First-principles data

Sr₃CrTi₂O₉ (C2/m, no. 12) was studied in r2SCAN+U, where its total spin moment equals 0.00 μB/formula unit.

palladium dioxide (Pnnm, no. 58) was studied in r2SCAN+rVV10, where its total spin moment equals 0.00 μB/formula unit.

Within r2SCAN+rVV10, CsAgTeS₃ (P2₁3, no. 198) is found to have a total spin moment of 0.00 μB/formula unit.

Cu2NiTeO6 (Ibca) was studied in r2SCAN+U, where its total spin moment equals 0.00 μB/formula unit.

Mo₃As₄ (P6₃/m, no. 176) was studied in r2SCAN+rVV10, where its total spin moment equals 0.00 μB/formula unit.

Cd₂SiS₄ (I-4, no. 82) was studied in DFT-HSE06, where its total spin moment equals 0.00 μB/formula unit.

Within DFT-r2SCAN, Zr₂Tl₃Ge₂Te₂ (I4/mmm, no. 139) is found to have a total spin moment of 0.00 μB/formula unit.

Within DFT-r2SCAN, TaCo₃ (I4/mmm, no. 139) is found to have a total spin moment of 2.96 μB/formula unit.

Pt₂Fe₂NiSi₂ (Cm, no. 8) was studied in DFT-PBEsol (remark: another spin order may be lower), where its total spin moment equals 4.47 μB/formula unit.

Within DFT (LDA), PbAs (P6₃/mmc, no. 194) is found to have a total spin moment of 0.00 μB/formula unit.

Within rev-vdW-DF2, Ge3As2Te6 (R-3m) is found to have a total spin moment of 0.00 μB/formula unit.

Ti₂SnB (R-3m, no. 166) was studied in BEEF-vdW, where its total spin moment equals 0.00 μB/formula unit.

Fe₁₃Pt₃ (Pm-3m, no. 221) was studied in DFT-r2SCAN, where its total spin moment equals 39.00 μB/formula unit.

TlSnBr₂F (Imm2, no. 44) was studied in r2SCAN+rVV10, where its total spin moment equals 0.00 μB/formula unit.

MnPa2O6 (C2/c) was studied in PBE+U, where its total spin moment equals 0.00 μB/formula unit.

CdCo₃O₄ (P-4m2, no. 115) was studied in TPSS (remark: not the ground state), where its total spin moment equals 8.78 μB/formula unit.